First-principles data

r2SCAN with HSE06 band edges predicts that a substitutional N impurity at the O site in scheelite-type yttrium vanadate (remark: further charges may be stable) has a zero phonon line (electron capture at charge 0) of 2.28 eV.
DFT (r2SCAN) predicts that Li2CaAg2P2 (R-3m, no. 166) (-0.8% biaxial strain in the (10-10) plane) has a volume of 17.3 Å³ per atom.